Calculated properties

CuPtAsS$_2$ in Cmc2$_1$ | HSE06 + spin-orbit coupling | intrinsic Seebeck coefficient along the c axis at 300 K: -391 uV/K | intrinsic Seebeck coefficient along the c axis at 600 K: -182 uV/K | intrinsic Seebeck coefficient along the c axis at 900 K: -95 uV/K
NaSrP (sodium strontium phosphide) in P$\bar{6}$2m | r2SCAN + spin-orbit coupling | intrinsic a-axis thermopower at 900 K: -717 uV/K | intrinsic Seebeck coefficient along the c axis at 900 K: -556 uV/K
Cs2Te5 in Cmcm | r2SCAN + spin-orbit coupling (remark: The undoped crystal's own electrons and holes change the coefficient by 10 μV/K or more up to 10¹⁸ per cm³ at 600 K and up to 10¹⁹ at 900 K, and the second set's often at heavier doping and lower temperature too. Those values, of which some even have their sign reversed, hang on the gap, and on giving electrons and holes the same relaxation time. r2SCAN usually makes a gap too narrow. HSE06 gives these bands a gap of 0.83 eV) | intrinsic a-axis thermopower at 300 K: 846 uV/K | intrinsic a-axis thermopower at 600 K: 448 uV/K | intrinsic a-axis thermopower at 900 K: 296 uV/K | Seebeck coefficient S$_b$ of the undoped material at 300 K: -771 uV/K | Seebeck coefficient S$_b$ of the undoped material at 600 K: -462 uV/K | Seebeck coefficient S$_b$ of the undoped material at 900 K: -354 uV/K
bulk Janus 3R-molybdenum sulfide selenide | HSE06 + spin-orbit coupling | intrinsic Seebeck coefficient at 900 K: -81 uV/K